DFT results

LiCoMnO4 (space group Imma, #74); r2SCAN+U; unit-cell volume 259.6 Å³; number of formula units Z 4
NiIn5 (space group I4/mcm, #140); DFT-r2SCAN; conventional cell volume (Z = 4) 533.6 Å³
ThRuAl (space group P-62m, #189); DFT-r2SCAN; cell volume (Z = 3) 181.4 Å³; volume per atom 20.16 Å³
Li2MnF6 (space group P-3m1, #164); DFT-r2SCAN; unit cell volume (27 atoms) 270.8 Å³; volume per atom 10.03 Å³